{"formula": "CePdAl (P-62m, ZrNiAl type, heavy fermion)", "source": "lab-measured", "Sommerfeld coefficient [mJ/(mol K²)]": 249.9}
{"formula": "K", "source": "lab-measured", "Sommerfeld coefficient [mJ/(mol K²)]": 1.92}
{"formula": "Ag", "source": "lab-measured", "Sommerfeld coefficient [mJ/(mol K²)]": 0.6409}
{"formula": "TlV6S8 (approximate, narrow normal-state fit range, large error margin)", "source": "lab-measured", "Sommerfeld coefficient [mJ/(mol K²)]": 160}
{"formula": "Nb2SnC (MAX phase)", "source": "lab-measured", "Sommerfeld coefficient [mJ/(mol K²)]": 5.72}
{"formula": "Sr(Cu0.96Zn0.04)2O3 (T-linear term from spin excitations, not conduction electrons)", "source": "lab-measured", "Sommerfeld coefficient [mJ/(mol K²)]": 7.02}
{"formula": "Ca", "source": "lab-measured", "Sommerfeld coefficient [mJ/(mol K²)]": 2.73}
{"formula": "LiV2O4 (spinel, approximate, low-temperature heavy-fermion state)", "source": "lab-measured", "Sommerfeld coefficient [mJ/(mol K²)]": 399.7}
{"formula": "Nb3Si (Pm-3n, A15)", "source": "lab-measured", "Sommerfeld coefficient [mJ/(mol K²)]": 24}
{"formula": "Mn (α)", "source": "lab-measured", "Sommerfeld coefficient [mJ/(mol K²)]": 12.8}
{"formula": "CeRhIn5", "source": "lab-measured", "Sommerfeld coefficient [mJ/(mol K²)]": 49.98}
{"formula": "Y3Ru4Ge13 (Pm-3n, cubic Pm3n)", "source": "lab-measured", "Sommerfeld coefficient [mJ/(mol K²)]": 7.08}
{"formula": "Li2Pd3B (P4332, cubic, normal state at 7 T)", "source": "lab-measured", "Sommerfeld coefficient [mJ/(mol K²)]": 9}
{"formula": "Cd", "source": "lab-measured", "Sommerfeld coefficient [mJ/(mol K²)]": 0.63}
{"formula": "Nb (Im-3m, bcc)", "source": "lab-measured", "Sommerfeld coefficient [mJ/(mol K²)]": 7.79}
{"formula": "Cu (low temperature)", "source": "lab-measured", "Sommerfeld coefficient [mJ/(mol K²)]": 0.69}
{"formula": "W", "source": "lab-measured", "Sommerfeld coefficient [mJ/(mol K²)]": 0.95}
{"formula": "Ga (α)", "source": "lab-measured", "Sommerfeld coefficient [mJ/(mol K²)]": 0.6}
{"formula": "RhSc (Pm-3m, CsCl type)", "source": "lab-measured", "Sommerfeld coefficient [mJ/(mol K²)]": 1.57}
{"formula": "TaS2 (1T, quenched with excess S; low-temperature points deviate upward)", "source": "lab-measured", "Sommerfeld coefficient [mJ/(mol K²)]": 2.7}
{"formula": "CeB6 (low-temperature antiferromagnetic state)", "source": "lab-measured", "Sommerfeld coefficient [mJ/(mol K²)]": 249.9}
{"formula": "Ni", "source": "lab-measured", "Sommerfeld coefficient [mJ/(mol K²)]": 7.05}
{"formula": "CoSe2 (Pa-3, pyrite)", "source": "lab-measured", "Sommerfeld coefficient [mJ/(mol K²)]": 18}
{"formula": "Co", "source": "lab-measured", "Sommerfeld coefficient [mJ/(mol K²)]": 4.7}
{"formula": "LaB6 (zone melted, approximate, below 6 K)", "source": "lab-measured", "Sommerfeld coefficient [mJ/(mol K²)]": 3.402}
{"formula": "CeMg", "source": "lab-measured", "Sommerfeld coefficient [mJ/(mol K²)]": 35}
{"formula": "CeRh3B2", "source": "lab-measured", "Sommerfeld coefficient [mJ/(mol K²)]": 16.02}
{"formula": "Al (Fm-3m, fcc)", "source": "lab-measured", "Sommerfeld coefficient [mJ/(mol K²)]": 1.36}
{"formula": "UNiSn (5f contribution, ThNiSn heat capacity subtracted, extrapolated to 0 K, antiferromagnetic phase)", "source": "lab-measured", "Sommerfeld coefficient [mJ/(mol K²)]": 18.99}
{"formula": "Zr0.96V0.04B2 (polycrystal, as-cast arc-melted, supersaturated, about 45% superconducting fraction)", "source": "lab-measured", "Sommerfeld coefficient [mJ/(mol K²)]": 3.81}
{"formula": "Cu (Fm-3m, fcc)", "source": "lab-measured", "Sommerfeld coefficient [mJ/(mol K²)]": 0.691}
{"formula": "K (rough value)", "source": "lab-measured", "Sommerfeld coefficient [mJ/(mol K²)]": 1.97}